Computed values

Formula	Space group	Theory	Result
intermetallic Pd<sub>4</sub>Ni<sub>4</sub>Pt	No. 139	r2SCAN	cell volume V 238.2 Å³; number of atoms in the cell 18
indium gallium aluminum phosphide (InGaAlP<sub>3</sub>)	No. 156	PET-OMat-S (machine-learned potential)	cell volume 135.9 Å³; number of atoms in the cell 6